Calculated properties

| Compound | Method | Remark | Valence offset (film less substrate) [eV] | Conduction offset (film less substrate) [eV] |
|---|---|---|---|---|
| MgTiO3 (0001) (R-3)/OsAl2 (101) (I4/mmm) interface | r²SCAN+rVV10 with HSE06 band edges | - | -4.66 | -0.43 |
| F-43m CuCl(110) on Fd-3m Si(110) | r²SCAN+rVV10 with dielectric-dependent hybrid r²SCAN band edges | this method missed its lab check | -0.96 | 0.97 |
| CuAlSe2 (103) (I-42d)/CuInSe2 (103) (I-42d) interface | DFT-HSE06 | not checked against measurements | -0.25 | 1.32 |
| Cmce Ba2PdF6(100) on Fd-3m ZnGa2O4(100) | r²SCAN+rVV10 with HSE06 band edges | - | 0.39 | -0.01 |
| GaN (100) (F-43m)/Te2SO7 (010) (Pmn2_1) interface | r²SCAN+rVV10 with HSE06 band edges | - | 1.58 | -0.24 |
| P42/mnm MnF2(100) on Fd-3m C(100) | r²SCAN+rVV10 with HSE06 band edges | - | 0.0452 | -0.442 |
| CdZnTe2 (112) (P-4m2) [zincblende (110)]/MgI2 (0001) (P-3m1) interface | r²SCAN+rVV10 with HSE06 band edges | - | 1.44 | -1.17 |
| BaO (100) (Fm-3m)/TiO2 (112) (I4_1/amd) interface | r²SCAN+rVV10 with HSE06 band edges | - | 2.97 | 2.61 |
| K3P (10-10) (P6_3/mmc)/MgAl2O4 (111) (Fd-3m) interface | r²SCAN+rVV10 with HSE06 band edges | - | 3.41 | -2.99 |
| P-3m1 La2O3(0001) on I41/amd HfSiO4(100) | r²SCAN+rVV10 with HSE06 band edges | - | 1.15 | -0.861 |
| Dy2O2Te (101) (I4/mmm)/RbLuO2 (0001) (R-3m) interface | r²SCAN+rVV10 with HSE06 band edges | 4f levels left out | -0.801 | -4.30 |
| P-4m2 AlInAs2(001) [zincblende (100)] on C2/c Li3TaO4(001) | r²SCAN+rVV10 with HSE06 band edges | - | 3.17 | -1.59 |
| ZnTiO3 (0001) (R-3)/Sb2Te3 (0001) (R-3m) interface | r²SCAN+rVV10 with HSE06 band edges | - | -1.59 | 2.96 |
| Pnma SrZnO2(001) on P63/mmc InGaO3(0001) | r²SCAN+rVV10 with HSE06 band edges | - | -0.0884 | 0.470 |
| InSe (0001) (P6_3/mmc)/SiS2 (100) (Ibam) interface | r²SCAN+rVV10 with HSE06 band edges | - | 1.22 | -1.53 |
| Ba2PCl (10-14) (R-3m)/Ge (100) (Fd-3m) interface | r²SCAN+rVV10 with HSE06 band edges | - | -0.753 | 0.391 |